{"formula": "BiTaC2", "sg": "P3m1", "xc": "PBE+D3(BJ)", "unit cell volume (12 atoms) [Å³]": 208.4}
{"formula": "CoTiAl2", "sg": "#160", "xc": "EAM (force field)", "remark": "doubtful: it relaxed to a cell whose proportions differ from the given one's by over 8%", "unit cell volume (hexagonal axes) [Å³]": 186.3, "number of formula units Z": 3, "volume per atom [Å³]": 15.53}
{"formula": "Sn2Ge2Se2STe", "sg": "#6", "xc": "rVV10", "unit cell volume [Å³]": 223.4, "number of formula units Z": 1}
{"formula": "BaSi", "sg": "#63", "xc": "PW91", "unit cell volume (Z = 4) [Å³]": 252.4}
{"formula": "normal spinel Mg2TiO4", "sg": "#227", "xc": "PET-OMAD-S (machine-learned potential)", "unit cell volume (56 atoms) [Å³]": 588.5}
{"formula": "Li16Nb2N8O", "sg": "#148", "xc": "DFT (PBE)", "unit cell volume (hexagonal axes) [Å³]": 787.4, "number of formula units Z": 3}
{"formula": "SrRuO3", "sg": "#62", "xc": "MACE-MPA-0 (machine-learned potential)", "unit cell volume [Å³]": 250.9, "number of atoms in the cell": 20, "volume per atom [Å³]": 12.54}
{"formula": "Sr2RuSnO6", "sg": "#87", "xc": "SevenNet-l3i5 (machine-learned potential)", "remark": "not the ground state", "unit cell volume [Å³]": 264.7, "number of atoms in the cell": 20}
{"formula": "FeCo2", "sg": "#12", "xc": "r2SCAN meta-GGA", "unit cell volume (Z = 4) [Å³]": 134.9}
{"formula": "SiN", "sg": "#61", "xc": "r2SCANh", "unit cell volume [Å³]": 187.8, "number of atoms in the cell": 16, "volume per atom [Å³]": 11.74}
{"formula": "Ru2IrO5", "sg": "P4/m", "xc": "r2SCAN meta-GGA", "unit cell volume (32 atoms) [Å³]": 431.0, "volume per atom [Å³]": 13.47}
{"formula": "Ni", "sg": "Fm-3m", "xc": "RPBE", "unit cell volume [Å³]": 44.79, "number of atoms in the cell": 4}
{"formula": "Sc4FeIn3", "sg": "#123", "xc": "r2SCAN+rVV10", "unit cell volume [Å³]": 165.4, "number of atoms in the cell": 8, "volume per atom [Å³]": 20.67}
{"formula": "Mg4Rh2AlSi", "sg": "#187", "xc": "r2SCAN meta-GGA", "unit cell volume (8 atoms) [Å³]": 137.2}
{"formula": "MgSc4Ir2", "sg": "R-3m", "xc": "r2SCAN meta-GGA", "unit cell volume (hexagonal axes, 21 atoms) [Å³]": 414.6}
{"formula": "ZrMnRhGe", "sg": "#216", "xc": "PET-OMat-S+D3(BJ) (machine-learned potential)", "unit cell volume (16 atoms) [Å³]": 230.6}
{"formula": "MgCuSSe", "sg": "P3m1", "xc": "MACE-MPA-0 (machine-learned potential)", "unit cell volume (4 atoms) [Å³]": 89.63}
{"formula": "Ca3MgO", "sg": "#221", "xc": "MS0", "unit cell volume (Z = 1) [Å³]": 124.3, "volume per atom [Å³]": 24.86}
{"formula": "YSeF", "sg": "#129", "xc": "r2SCAN meta-GGA", "unit cell volume [Å³]": 106.2, "number of atoms in the cell": 6}
{"formula": "Y2SeH4", "sg": "#166", "xc": "MACE-MPA-0 (machine-learned potential)", "unit cell volume (hexagonal axes) [Å³]": 266.8, "number of atoms in the cell": 21}
{"formula": "Ca3GaN3", "sg": "#123", "xc": "MS0", "unit cell volume [Å³]": 115.0, "number of formula units Z": 1, "volume per atom [Å³]": 16.43}
{"formula": "AgRhF7", "sg": "#62", "xc": "r2SCAN meta-GGA", "unit cell volume [Å³]": 550.1, "number of atoms in the cell": 36}
{"formula": "Ti3TaMn4", "sg": "#12", "xc": "r2SCAN+rVV10", "unit cell volume [Å³]": 421.9, "number of atoms in the cell": 32}
{"formula": "Li8Sb3", "sg": "#71", "xc": "r2SCAN+rVV10", "unit cell volume (Z = 2) [Å³]": 411.0, "volume per atom [Å³]": 18.68}